Within r2SCAN+U+rVV10, VWCl6 (P-31m, #162) is found to have a ρ of 3.77 g/cm3 and an energy above the lowest-energy combination of other phases of 54 meV/atom. Within r²SCAN, CaIn2 (P63/mmc, #194) is found to have a ħω_p (r²SCAN) of 2.02 eV, a r2SCAN resistivity of a square wire of width 8 nm at 300 K of 85.0 μΩ·cm, a phonon contribution to the resistivity at 77 K (Ziman formula, r2SCAN meta-GGA) of 5.90 μΩ·cm, a Drude momentum relaxation time at T = 300 K calculated with r²SCAN of 38.9 fs, a phonon-limited (1/ρ)(dρ/dT) at T = 300 K from r2SCAN of 0.349 % per K and a r2SCAN electrical resistivity anisotropy ratio (max/min) of 2.21. LaZrAl4 (F-43m, #216) was studied in r²SCAN, where its nearest-neighbour spacing d(Al–Al) equals 2.76 Å, its shortest La–Al bond length equals 3.25 Å and its shortest Zr–Al bond length equals 3.25 Å. Within r²SCAN, CrNi5Rh6 (Cmmm) is found to have a Drude plasma frequency of 5.39 eV, a Fermi-surface rms average of vF of 3.84 ×10⁵ m/s, a ρλ of 7.34 ×10⁻¹⁶ Ω m², a lowest free-carrier plasma energy of 5.11 eV, a maximum Drude plasma frequency of 5.61 eV and a resistivity–mean free path product along the best axis of 6.89 ×10⁻¹⁶ Ω m². Within r²SCAN, Ca2Au2InGa3 (Cm, #8) is found to have a N_3d(EF) of Ca in states/(eV·Ca atom) of 0.27, a N_5d(EF) of Au in states/(eV·Au atom) of 0.062, a N_5s(EF) of In in states/(eV·In atom) of 0.042, a N_5p(EF) of In in states/(eV·In atom) of 0.27, a N_4s(EF) of Ga in states/(eV·Ga atom) of 0.043 and a N_4p(EF) of Ga in states/(eV·Ga atom) of 0.28. BaTi2N3 (Immm, #71) was studied in GGA-PBEsol, where its minimum optical phonon frequency ω_min at the Γ point (imaginary modes negative) equals 135.3 cm-1, its EPC constant λ equals 0.469 and its electron MFP at 300 K equals 5.094 nm. ScGeSbTe4 (Pnma, #62) (temperature: 900, bands: hse06, carriers: holes, doping: 19) was studied in AMSET without the carriers' screening of phonons (r2SCAN's bands fitted to HSE06's, with spin-orbit coupling), where its μh (AMSET, 900 K) equals 35 cm² V⁻¹ s⁻¹, its μh (AMSET, 900 K, second-best axis) equals 38 cm² V⁻¹ s⁻¹, its ratio of POP to total scattering rate for holes in the pristine crystal at T = 900 K equals 87 %, its inverse hole lifetime due to polar phonons in the impurity-free crystal at 900 K equals 110.3 per ps, its hole mobility at p = 10¹⁹ cm⁻³ and 900 K (AMSET) equals 33 cm² V⁻¹ s⁻¹ and its AMSET-predicted p-type electrical conductivity at a carrier density of 10¹⁹ cm⁻³ and T = 900 K equals 67 S/cm. Electrons in SnO (Pmn21) was studied in HSE06 with spin–orbit coupling, where its max. power factor/τ (T = 300 K) equals 9.1 ×10¹⁰ W/(m K² s), its max. power factor/τ (T = 600 K) equals 31 ×10¹⁰ W/(m K² s) and its max. power factor/τ (T = 900 K) equals 60 ×10¹⁰ W/(m K² s). Within r2SCAN+rVV10, I4/mcm Pt3Ge(211) on Fm-3m MgO(100) is found to have a closest atomic contact across the interface of 1.95 Å and an interface dipole potential step ΔV of 1.79 eV. Within EAM (force field), Pd2AuCu3 (P4/mmm) (remark: without LO-TO splitting) is found to have a highest phonon wavenumber at q = 0 (without LO–TO splitting) of 208 cm-1. Within GGA-PBEsol, Rh4Sn3Pb5 (P-43m) (+2.4% uniaxial strain along [110]) is found to have a minimum optical phonon frequency ω_min at the Γ point (imaginary modes negative) of 45.22 cm-1. MoNi4Pd3 (I4/mmm) was studied in r²SCAN, where its absolute value of eQV_zz/h at the nickel nucleus equals 10.2 MHz and its highest nuclear quadrupole resonance frequency of nickel equals 5.76 MHz. CdBe15Se8S8 (Fmm2) was studied in r2SCANh, where its bandgap calculated with spin–orbit coupling (SOC) equals 3.36 eV, its ρ equals 3.62 g/cm3 and its energy above the lowest-energy combination of other phases equals 48 meV/atom. Within r²SCAN, CaMg2P2 (P-3m1, #164) is found to have a cell volume per atom of 21.5 Å3/atom. Na2TlLaF8 (Pmmm, #47) was studied in r2SCAN shifted to the HSE06 gap, where its RI (long-wavelength limit) equals 1.55, its ion-clamped dielectric constant equals 2.40, its n(589 nm) equals 1.56, its optical birefringence (λ → ∞) equals 0.023, its optical birefringence at 589 nm equals 0.025 and its V-number equals 48. Within MPB, on r2SCAN with the gap of HSE06, La2TiNbO3N3 (Pm, #6) (gap: HSE06, wavelength: 633, height: 127) is found to have a minimum pitch between two waveguides at 633 nm of 541 nm.